At the DFT-r2SCAN level, Zr2SiAs in P6_3/mmc, no. 194 shows a magnetic moment of 0.00 μB/formula unit.
At the AM05 level, PbSn2Fe3 in P-6m2, no. 187 (remark: another spin order may be lower) shows a magnetic moment of 6.78 μB/formula unit.
According to r2SCAN+rVV10, La2Co2S5 in Pbam has a magnetic moment of 0.00 μB/formula unit.
At the r2SCAN+rVV10 level, GaIn2Te3 in P-3m1, no. 164 shows a magnetic moment of 0.00 μB/formula unit.
At the DFT-r2SCAN level, Pt2Mg2GeSi in P2_1/m, no. 11 shows a magnetic moment of 0.00 μB/formula unit.
At the DFT-PBE level, PaC in Fm-3m shows a magnetic moment of 0.00 μB/formula unit.
At the DFT-r2SCAN level, Ga3Cu3Mo in R3, no. 146 shows a magnetic moment of 0.00 μB/formula unit.
According to r2SCAN+rVV10, ZrBr4 in I4/mmm has a magnetic moment of 0.00 μB/formula unit.
According to vdW-DF-C09, Ni5Pd in Cmmm, no. 65 has a magnetic moment of 3.54 μB/formula unit.
According to DFT-r2SCAN, ZnAg2SiTe4 in Pmn2_1, no. 31 has a magnetic moment of 0.00 μB/formula unit.
According to r2SCAN+rVV10, SrAl5 in P6/mmm has a magnetic moment of 0.00 μB/formula unit.
At the r2SCAN+U level, RuCoSr2O6 in C2/m, no. 12 shows a magnetic moment of 1.0 μB/formula unit.
At the DFT-HSE06 level, La2NiRuO6 in P21/c shows a magnetic moment of 4.0 μB/formula unit.
According to DFT-r2SCAN, In6PtPd4Ni13N4 in Pmm2, no. 25 has a magnetic moment of 0.00 μB/formula unit.
According to DFT-HSE06, NiPd2 in P-1, no. 2 (remark: another spin order may be lower) has a magnetic moment of 1.75 μB/formula unit.
According to r2SCAN+U, RaCaCu2O4 in P4/mmm has a magnetic moment of 0.00 μB/formula unit.
At the r2SCAN+rVV10 level, Mn3FeRu2Ni3Ga3 in Imm2 (remark: another spin order may be lower) shows a magnetic moment of 12.35 μB/formula unit.
According to r2SCAN+rVV10, FeLa2Te4 in C2, no. 5 has a magnetic moment of 0.00 μB/formula unit.
According to DFT-r2SCAN, Ce2MgSi2 in P4/mbm (remark: the magnetic order is undecided) has a magnetic moment of 1.96 μB/formula unit.
At the DFT-r2SCAN level, Pb2BiO6P in Pnma, no. 62 shows a magnetic moment of 0.00 μB/formula unit.
According to DFT-r2SCAN, SnRu2MnSc2 in C2/m, no. 12 (remark: another spin order may be lower) has a magnetic moment of 2.97 μB/formula unit.
According to DFT-r2SCAN, Ba2Ag4Cd5 in Fmmm has a magnetic moment of 0.00 μB/formula unit.
According to DFT-r2SCAN, Zr2C in P-3m1 has a magnetic moment of 0.00 μB/formula unit.
According to DFT-r2SCAN, TcHg8Mg7Se8S8 in R3m, no. 160 has a magnetic moment of 0.00 μB/formula unit.
At the DFT-HSE06 level, InCo2Mn in Fm-3m, no. 225 (remark: other calculations of this phase find no net moment) shows a magnetic moment of 6.95 μB/formula unit.
According to BLYP, NiPdCo2Fe4 in Amm2, no. 38 (remark: another spin order may be lower) has a magnetic moment of 14.61 μB/formula unit.
According to DFT-PBEsol, NbMoF6 in P4/mmm (remark: doubtful: the cell isn't fully relaxed; other calculations of this phase find no net moment) has a magnetic moment of 1.37 μB/formula unit.
At the DFT-r2SCAN level, YN in P6_3/mmc, no. 194 shows a magnetic moment of 0.00 μB/formula unit.
According to DFT-r2SCAN, LiAsF6 in R-3 has a magnetic moment of 0.00 μB/formula unit.
At the r2SCAN+U level, MgCaO2 in C2/c, no. 15 shows a magnetic moment of 0.00 μB/formula unit.
According to DFT-PBE, Co4Cr2GeSi in P4/mmm, no. 123 has a magnetic moment of 8.0 μB/formula unit.
According to DFT-r2SCAN, W4Mg3Cs2O16 in I-42d, no. 122 has a magnetic moment of 0.00 μB/formula unit.